monoclinic Cs2PbZnO4 (space group Pc)
functional: r2SCAN
volume: 21 Å³/atom